First-principles data

1. Pr2RuOsP2O2 in P-4m2: DFT (r2SCAN) formation energy -2.08 eV per atom
2. BaTi4O9 in Pmmn: DFT (r2SCAN) vibrational free energy (50 K) 68 meV/atom, vibrational free energy (100 K) 67 meV/atom, vibrational free energy (200 K) 57 meV/atom, vibrational free energy (298 K) 41 meV/atom, vibrational free energy (600 K) -45 meV/atom, vibrational free energy (1000 K) -214 meV/atom
3. cesium uranium selenide CsUSe2 in P63/mmc: r2SCAN+rVV10 magnetisation 0.26 T, spin polarisation at Fermi level 100 %
4. ordered ZnGe0.5Si0.5P2 in I-4, neutral vacant Zn site, Wyckoff 2a, (x, y, z) = (0, 0, 0), Zn-rich chemical potentials: DFT (r2SCAN) unrelaxed formation energy 3.71 eV, change of net moment 0.0 μB
5. LaMg11Al in C2/m: DFT (r2SCAN) bulk modulus 43 GPa
6. Mo-terminated MoC(0001) with a CuPd(110) overlayer: r2SCAN+rVV10 work of separation 4.23 J/m², work of adhesion (at most twice the metal's surface energy) 3.90 J/m², contact angle 0 degrees, spacing 2.24 Å
7. intermetallic RbGa7 in R-3m: DFT (r2SCAN) states at the Fermi level 0.20 per eV per atom
8. ordered Ga0.8Al0.2P0.6As0.4 in R3m, under biaxial strain of +1.5% in the (10-10) plane: DFT (PBEsol) lowest optical phonon at the zone centre (negative if imaginary) 46.12 cm⁻¹